Computed values

According to r²SCAN, Be1 Cu2 Se4 Si1 [I-42m, tetragonal] has a nearest neighbours (Be–Se) of 2.28 Å, a nearest neighbours (Si–Se) of 2.32 Å and a nearest neighbours (Cu–Se) of 2.38 Å.
According to PBEsol, Fe4 Hf1 Pt1 [F-43m, cubic] (moments aligned ↑↑↓↓) has a mean distance to the nearest neighbour of 2.517 Å.
According to r²SCAN, bridgmanite (MgSiO3) has an energy above hull of 201 meV/atom, a cohesive energy of 5.85 eV/atom and a density of 4.10 g/cm³. As measured, MgSiO3 (Pnma) has a density of 4.1 g/cm³ (perovskite, 298 K, magnesium end-member).
According to r²SCAN, LaAg2Al10 [Fmmm] has an elastic constant (C44) of 44.9 GPa, an elastic constant (C55) of 29.2 GPa and an elastic constant (C66) of 48.8 GPa.
According to r²SCAN, Ag2CdGeTe3S [P1] has a volume of 29.7 Å³ per atom.
According to PET-OMAD-S (machine-learned potential), Pd3InSnBi [R3] has a bulk modulus of 99 GPa.
According to r2SCAN+rVV10 with HSE06 band edges, F-43m ZnTe(110) on Pn-3m Ag2O(110) has a valence offset (film less substrate) of 0.352 eV and a conduction offset (film less substrate) of 1.36 eV.
According to r2SCAN+rVV10, KAg3Br6 [Cmmm] has an absorption of a small sphere in water (400 to 700 nm) of 15 μm²/μm³ and an absorption of a small sphere in water (700 to 1350 nm) of 16 μm²/μm³.
According to r2SCAN+rVV10, Bi4 S7 Sb1 [Cm, monoclinic] has a states at the Fermi level per eV per atom of its element (Bi 6s) of 0.008, a states at the Fermi level per eV per atom of its element (Bi 6p) of 0.54, a states at the Fermi level per eV per atom of its element (Sb 5s) of 0.007, a states at the Fermi level per eV per atom of its element (Sb 5p) of 0.45 and a states at the Fermi level per eV per atom of its element (S 3p) of 0.076.
According to r²SCAN, MnCr2Se2S2 [F-43m] has an effective density of valence states at 300 K of 4e+20 per cm³, a distance to the next valence band of its spin of 0.00 eV and a distance to the valence top of the other spin of 0.39 eV.
According to r2SCAN+rVV10, Cl6 Rb5 Tl1 [C2/m, monoclinic] has a mean phonon frequency (Rb) of 76 cm-1, a mean phonon frequency (Tl) of 42 cm-1 and a mean phonon frequency (Cl) of 117 cm-1.
According to r²SCAN, B3 C2 Nb4 [Cmcm, orthorhombic] (remark: without LO-TO splitting) has a highest zone-center phonon frequency of 776 cm⁻¹.
According to time-dependent r2SCAN, MnNb2O6 [Pbcn] has a main peak of electron energy loss by TDDFT of 25.0 eV.
At the r2SCAN+rVV10 level, amorphous (PbO)0.5(ZrO2)0.5 (remark: a learned potential made the glass; this method failed its lab check; its conductivities tend to be low) shows a Allen-Feldman thermal conductivity (100 K) of 0.265 W/(m K), a Allen-Feldman thermal conductivity (150 K) of 0.368 W/(m K), a Allen-Feldman thermal conductivity (200 K) of 0.442 W/(m K), a Allen-Feldman thermal conductivity (250 K) of 0.493 W/(m K), a Allen-Feldman thermal conductivity (400 K) of 0.571 W/(m K) and a Allen-Feldman thermal conductivity (500 K) of 0.594 W/(m K).
At the HSE06 level, Ag2 Cl4 Hg1 [I-4, tetragonal] shows a theoretical band gap of 2.06 eV.
According to optPBE-vdW, Ni5 Pd2 Zn1 [I4/mmm, tetragonal] has a net magnetic moment of 0.33 μB per atom.